DFT results

HSE gives K2NaPuF6 [P21/c] a computed band gap of 3.93 eV.
r²SCAN+rVV10 predicts that C14H14ClN3O [P-1] has a volume per atom of 9.5 Å3/atom.
r²SCAN gives BaAg2GeF8 [P2/m] an ε∞ of 2.46, a lattice contribution to the static dielectric constant of 5.78, a refr. index of 1.57, an optical anisotropy Δn of 0.025, a normal-incidence reflectivity from ε∞ of 0.049 and an optical polarizability of 14.4 Å³ per formula unit.
HSE gives a zinc antisite on the selenium site in Zn3BeSe4 [I-42m] a transition level ε(+1/+2) measured from the VBM of 1.51 eV, a transition level ε(+1/+2) measured down from the CBM of 1.47 eV, a transition level ε(0/+1) measured from the VBM of 1.71 eV, a transition level ε(0/+1) measured down from the CBM of 1.27 eV, a transition level ε(-1/0) measured from the VBM of 2.31 eV and a transition level ε(-1/0) measured down from the CBM of 0.67 eV.
r²SCAN predicts that Mn2FeAl [Imm2] has a net magnetic moment μ of 0.00 μB/atom.
r²SCAN with HSE06 band edges predicts that V on Li's site in Li7NbO6 [R3] (site 9b at 0.01 0.39 0.46) (remark: The perfect crystal gains by a distortion that a defect or a carrier set off in another calculation, so it is probably unstable at 0 K, and these numbers are for the undistorted form) has a transition level ε(0/+1) measured from the VBM of 4.16 eV and a transition level ε(-1/0) measured from the VBM of 4.83 eV.
r²SCAN predicts that Y4CoZn3 [P4/mmm] has a volume per atom of 21.9 Å3/atom.
r²SCAN+rVV10 shifted to the HSE06 gap predicts that C13H13N3O2 [P21] has an index of refraction at 589 nm for light polarized 24° from the c-axis of 1.61, a refractive index along the b axis at 589 nm of 1.77 and a n(589 nm) at 43° from the a axis of 1.87.
r²SCAN predicts that Rh5GaSn2 [Pbam] has an Im ε_inter at ħω = 3 eV of 12 and an Im ε_inter at ħω = 5 eV of 7.9.
r²SCAN gives interfacial Mn occupying Ga or In lattice sites in the In0.5Ga0.5As/InP(001) heterostructure (1.43×10¹⁴ atoms/cm²) an E(In site, bulk InP) − E(main interface site) of 0.08 eV, an energy at the In site in the seventh atomic layer of InP relative to the main interface site of 0.08 eV, an energy difference (In site in the 3rd atomic plane of InP minus main interface site) of 0.03 eV, an energy on the In site in the first atomic layer of InP relative to the main interface site of 0.01 eV, a dopant energy on the Ga lattice site in the second In0.5Ga0.5As atomic layer from the interface, relative to the primary interface site of 0.00 eV and an E(In site, bulk In0.5Ga0.5As) − E(main interface site) of 0.05 eV.
r²SCAN predicts that LaNiSn2 [Cmcm] has a Fermi-level density of states g(EF) in the presence of SOC of 0.47 per eV per atom.
GGA-PBEsol predicts that Sr5MgO6 [C2/m] has a softest optical mode frequency at q = 0 (negative if unstable) of -71.07 1/cm, an average ε∞ of 3.883 and a mean long-wavelength refractive index of 1.970.
r²SCAN predicts that Li2TaSbO6 [R3] has a size of the Sb NMR quadrupolar coupling CQ of 1.26 MHz and a highest nuclear quadrupole resonance frequency of antimony of 0.377 MHz.
DFT-LDA predicts that PdNiGe [P4/nmm] has a near-Fermi-level density of states (DOS, window half-width ≈ 0.2 eV) of 0.157 states/eV per atom.
GGA-PBEsol gives MoPd2Au2 [P-3m1] (remark: without LO-TO splitting) a maximum zone-center phonon frequency (no LO-TO splitting) of 232 1/cm.
vdW-DF2 gives CaRhFeP2 [I-4m2] (remark: doubtful: it relaxed to a cell whose proportions differ from the given one's by over 8%) a near-Fermi-level density of states (DOS, window half-width ≈ 0.2 eV) of 0.459 states/eV per atom.